DFT results

r2SCAN+rVV10 gives Er4Sb3 (I-43d) a R(450 nm) of 38 %, a R(550 nm) of 33 %, a R(633 nm) of 41 % and a R(650 nm) of 41 %. r2SCAN gives Ba2AuGa3Ge4 (P-4m2, tetragonal) a R(450 nm) of 55 %, a R(550 nm) of 56 %, a R(633 nm) of 55 % and a R(650 nm) of 55 %. r2SCAN gives Ba2Pt6InGe (C2/m, monoclinic) a R(450 nm) of 53 %, a R(550 nm) of 51 %, a R(633 nm) of 52 % and a R(650 nm) of 52 %. r2SCAN gives Sr4Zn3In (I4/mmm) a R(450 nm) of 65 %, a R(550 nm) of 62 %, a R(633 nm) of 61 % and a R(650 nm) of 61 %.